First-principles data

| crystal | symmetry | method | result |
|---|---|---|---|
| LaZnSi | P-6m2 | r²SCAN+SOC | unit-cell volume 67.82 Å³; number of formula units Z 1 |
| tetragonal B2NAs | P-4m2 | DFT-PBE | cell volume V 38.63 Å³; number of atoms in the cell 4 |